First-principles data

## Ca₃Pd₂Sn₇ (No. 65)
DFT (r2SCAN) results
width of hyperbolic range: 0.00 eV
mean interband ε2 from 800 to 2500 nm: 36

## PtZn₂ (No. 63)
DFT (r2SCAN) results
width of hyperbolic range: 0.00 eV
mean interband ε2 from 800 to 2500 nm: 27

## Ba3Zn2In (P4/mmm)
DFT (r2SCAN) results
width of hyperbolic range: 0.00 eV
mean interband ε2 from 800 to 2500 nm: 27

## Cu₂AuIn (No. 59)
DFT (r2SCAN) results
width of hyperbolic range: 0.00 eV
mean interband ε2 from 800 to 2500 nm: 15

## CaScPt (No. 62)
DFT (r2SCAN) results
width of hyperbolic range: 0.00 eV
mean interband ε2 from 800 to 2500 nm: 28

## CuZnSe₂ (No. 156)
DFT (r2SCAN) results
width of hyperbolic range: 0.04 eV
mean interband ε2 from 800 to 2500 nm: 13

## Hf3ZrPd2 (P4mm)
DFT (r2SCAN) results
width of hyperbolic range: 0.00 eV
mean interband ε2 from 800 to 2500 nm: 30

## Hf3Pd (Cmcm)
DFT (r2SCAN) results
width of hyperbolic range: 0.00 eV
mean interband ε2 from 800 to 2500 nm: 43

## Pd₈Ge₂S (No. 12)
DFT (r2SCAN) results
width of hyperbolic range: 0.00 eV
mean interband ε2 from 800 to 2500 nm: 30

## Au₃Sb₂Te₂ (No. 2)
r²SCAN+rVV10 results
width of hyperbolic range: 0.00 eV
mean interband ε2 from 800 to 2500 nm: 33

## Sr₂Cu₄GaSn₃ (No. 115)
DFT (r2SCAN) results
width of hyperbolic range: 0.00 eV
mean interband ε2 from 800 to 2500 nm: 26

## BaSrCu4Si2 (P-6m2)
DFT (r2SCAN) results
width of hyperbolic range: 0.00 eV
mean interband ε2 from 800 to 2500 nm: 20

## Mg6ZnIn2 (P-62m)
DFT (r2SCAN) results
width of hyperbolic range: 0.00 eV
mean interband ε2 from 800 to 2500 nm: 52

## ZrTi₂Pd (No. 123)
DFT (r2SCAN) results
width of hyperbolic range: 0.00 eV
mean interband ε2 from 800 to 2500 nm: 54

## Y₃Pd₂Ag₃ (No. 189)
DFT (r2SCAN) results
width of hyperbolic range: 0.00 eV
mean interband ε2 from 800 to 2500 nm: 36

## Sc2RuIn2 (I4/mmm)
DFT (r2SCAN) results
width of hyperbolic range: 0.00 eV
mean interband ε2 from 800 to 2500 nm: 41

## PdAgZn₅ (No. 74)
DFT (r2SCAN) results
width of hyperbolic range: 0.00 eV
mean interband ε2 from 800 to 2500 nm: 41

## PrZn₃ (No. 62)
DFT (r2SCAN) results
width of hyperbolic range: 0.00 eV
mean interband ε2 from 800 to 2500 nm: 40

## BaYBr₄ (No. 15)
r²SCAN+rVV10 results
width of hyperbolic range: 1.49 eV
mean interband ε2 from 800 to 2500 nm: 1.8

## AlHf₃N₂ (No. 194)
DFT (r2SCAN) results
width of hyperbolic range: 0.00 eV
mean interband ε2 from 800 to 2500 nm: 30

## CaMg₁₄Si (No. 38)
DFT (r2SCAN) results
width of hyperbolic range: 0.00 eV
mean interband ε2 from 800 to 2500 nm: 77

## HfZr₃C₂S₂ (No. 156)
DFT (r2SCAN) results
width of hyperbolic range: 0.00 eV
mean interband ε2 from 800 to 2500 nm: 34

## LaAg₂Zn₁₀ (No. 69)
DFT (r2SCAN) results
width of hyperbolic range: 0.00 eV
mean interband ε2 from 800 to 2500 nm: 55

## NbWMo4 (Cmmm)
DFT (r2SCAN) results
width of hyperbolic range: 0.00 eV
mean interband ε2 from 800 to 2500 nm: 28

## Ca₈Au₂Al (No. 12)
DFT (r2SCAN) results
width of hyperbolic range: 0.00 eV
mean interband ε2 from 800 to 2500 nm: 40

## Sc₆Pt₅Ag (No. 71)
DFT (r2SCAN) results
width of hyperbolic range: 0.00 eV
mean interband ε2 from 800 to 2500 nm: 21

## SrNi₆Ge₄ (No. 187)
DFT (r2SCAN) results
width of hyperbolic range: 0.00 eV
mean interband ε2 from 800 to 2500 nm: 38

## Ni₅AlP₂ (No. 71)
DFT (r2SCAN) results
width of hyperbolic range: 0.00 eV
mean interband ε2 from 800 to 2500 nm: 38

## Y₃Au₂Zn (No. 123)
DFT (r2SCAN) results
width of hyperbolic range: 0.00 eV
mean interband ε2 from 800 to 2500 nm: 37

## Mg₈CuAu₂ (No. 12)
DFT (r2SCAN) results
width of hyperbolic range: 0.00 eV
mean interband ε2 from 800 to 2500 nm: 44

## Ba2Ca3Rh2 (C2/m)
DFT (r2SCAN) results
width of hyperbolic range: 0.00 eV
mean interband ε2 from 800 to 2500 nm: 23

## SrAg₂ZnIn (No. 44)
DFT (r2SCAN) results
width of hyperbolic range: 0.00 eV
mean interband ε2 from 800 to 2500 nm: 34